r²SCAN predicts that monoclinic RbClF4 (#15) has a unit cell volume (24 atoms) of 425.0 Å³.